Simulation summary

r2SCAN meta-GGA gives Sc2AsSb (P4/mmm) a unit cell volume of 92.21 Å³, a number of formula units Z of 1 and a volume per atom of 23.05 Å³.
PET-OMat-S (machine-learned potential) predicts that Pb2SSe (P3m1, No. 156) has a unit cell volume (4 atoms) of 140.9 Å³.
r2SCAN meta-GGA predicts that NiAlGe2 (nickel aluminum germanide) (Cmce, No. 64) has a unit cell volume (32 atoms) of 486.4 Å³.
rMS-RPBEl predicts that FrCsRhF5 (francium cesium rhodium fluoride) (Pmmm, No. 47) has a unit cell volume (Z = 1) of 200.0 Å³ and a volume per atom of 25.00 Å³.